DFT results

1. Ba9Ge4O [I4/m, no. 87], (1 0 0) surface, BaO termination above Ge, from the bulk band edges: HSE surface electron affinity χ 1.96 eV
2. TaYN2O [Pnma, no. 62], (0 0 1) surface, 11.0 Å film: HSE surface electron affinity χ 2.63 eV